We ran B3LYP on α′-NaO$_5$V$_2$ and found that its conventional cell volume is 206.9 Å³ and its number of atoms in the cell is 16.
When tetragonal Pb$_2$SSe$_2$Sn (I4mm) is calculated with PBEsol, the conventional cell volume (12 atoms) is 321.7 Å³.
We ran PBEsol on tetragonal ordered K$_{0.5}$Cs$_{0.5}$MgP (P4mm) and found that its conventional cell volume is 160.8 Å³, its number of atoms in the cell is 6 and its volume per atom is 26.81 Å³.
We ran PBEsol on orthorhombic HgMgTe$_2$ (Pmn2$_1$) and found that its conventional cell volume is 249.3 Å³ and its number of formula units Z is 2.